Simulation summary

Within PBE+U, Cs5Mn2FeO6 (I-42d) is found to have a cell volume (56 atoms) of 1368 Å³.

Cr$_{4}$K$_{4}$Te$_{7}$Se (No. 156) was studied in r2SCAN+rVV10, where its cell volume equals 454.6 Å³, its number of formula units Z equals 1 and its volume per atom equals 28.41 Å³.